Formula; Space group; Theory; Remark; Result
AgCuPt; F-43m; PET-OMat-S (machine-learned potential); -; conventional cell volume (12 atoms) 204.6 Å³
Sc4GeC2Bi; P-6m2; r²SCAN; -; "cell volume V (Z = 1) 141.9 Å³; volume per atom 17.74 Å³"
Al2In4N4SbP; Cm; vdW-DF-cx; -; "unit cell volume 432.9 Å³; number of atoms in the cell 24; volume per atom 18.04 Å³"
Ni6PdPt; Fm-3m; r²SCAN; -; cell volume (32 atoms) 378.6 Å³
PbN3Br; P2_1/m; PBEsol; -; "unit-cell volume 177.5 Å³; number of formula units Z 2; volume per atom 17.75 Å³"
arsenopyrite-type RuSbTe; -; r²SCAN; -; "unit-cell volume (Z = 4) 267.7 Å³; volume per atom 22.31 Å³"
SiS2; Pna2_1; GAM; -; "cell volume 271.8 Å³; number of atoms in the cell 12"
MoCoIrGe; F-43m; rev-vdW-DF2; -; volume of the unit cell (Z = 4) 215.9 Å³
TlNbO2F2; Amm2; r²SCAN+rVV10; -; "volume of the conventional unit cell 196.6 Å³; number of formula units Z 2"
V3MoN4; P-6m2; r²SCAN; -; cell volume V (Z = 1) 71.12 Å³
SnSiMoO6; R3; rev-vdW-DF2; -; volume of the conventional unit cell (hexagonal axes, Z = 3) 308.6 Å³
NbO(SeO3)F; P2_1/c; r²SCAN+rVV10; -; conventional cell volume (Z = 4) 408.5 Å³
Ru2PtCuAl4; C222; PBEsol; -; cell volume (Z = 2) 217.0 Å³
InNaO; P4/mmm; PBE+rVV10L; -; volume of the unit cell (Z = 1) 51.33 Å³
Ag3Cu3Al2; Pm; PET-OMat-S (machine-learned potential); -; cell volume (8 atoms) 118.1 Å³
Lu2In2S; R-3m; vdW-DF2; -; cell volume (hexagonal axes, 15 atoms) 406.5 Å³
Zn3Hg5Se4Te4; P1; PBEsol; -; "unit cell volume 464.3 Å³; number of formula units Z 1; volume per atom 29.02 Å³"
NbMnSe5; P2_1/m; r²SCAN+rVV10; not the ground state; "cell volume 308.0 Å³; number of formula units Z 2; volume per atom 22.00 Å³"
Li2AgPd; Fm-3m; RPBE; -; unit cell volume (Z = 4) 243.8 Å³
PdPtSe2; P4_2/m; r²SCAN; -; "conventional cell volume 318.9 Å³; number of atoms in the cell 16; volume per atom 19.93 Å³"
C13H12Cl2O5; P2_1; r²SCAN+rVV10; -; "volume of the conventional unit cell (64 atoms) 627.8 Å³; volume per atom 9.810 Å³"
CuAu-type CuGaSe2; -; LDA; -; "unit cell volume (4 atoms) 83.81 Å³; volume per atom 20.95 Å³"
Li2MgSn; P4/mmm; r²SCAN; -; volume of the conventional unit cell (4 atoms) 76.48 Å³
NbTc; Fd-3m; r²SCAN; -; conventional cell volume (16 atoms) 254.6 Å³